AuPS4 in C2/m, No. 12 by r²SCAN => mass that the first step takes up as O2 11.2 %